{"compound": "double perovskite TaInSr2O6", "method": "DFT-HSE06", "unit cell volume [Å³]": 267.6, "number of atoms in the cell": 20, "volume per atom [Å³]": 13.38}
{"compound": "AlB2-type ZrB2", "method": "DFT (LDA)", "unit cell volume [Å³]": 29.50, "number of formula units Z": 1}